r²SCAN run on CoIrAl2 in #123 finished: elastic tensor component C11 = 373 GPa, elastic tensor component C12 = 134 GPa, elastic tensor component C13 = 134 GPa, elastic tensor component C33 = 396 GPa, elastic tensor component C44 = 147 GPa, elastic tensor component C66 = 150 GPa
r²SCAN+SOC run on AlTe in P63/mmc (remark: The undoped crystal's own electrons and holes change the coefficient by 10 μV/K or more up to 10¹⁸ per cm³ at 900 K, and the second set's often at heavier doping and lower temperature too. Those values hang on the gap, and on giving electrons and holes the same relaxation time. r2SCAN usually makes a gap too narrow. HSE06 gives these bands a gap of 1.38 eV) finished: a-axis Seebeck coefficient α_a (undoped, T = 600 K) = -596 μV/K, a-axis Seebeck coefficient α_a (undoped, T = 900 K) = -438 μV/K, intrinsic c-axis thermopower at 600 K = 520 μV/K
DFT-LDA run on LaNiSb2 in P4/nmm finished: electronic DOS in a window of about ±0.2 eV centered on the Fermi energy = 0.656 states/eV per atom
PET-OMat-S (machine-learned potential) run on Mg2Hf2SbAs in #63 finished: cell volume per atom = 21.9 A^3/atom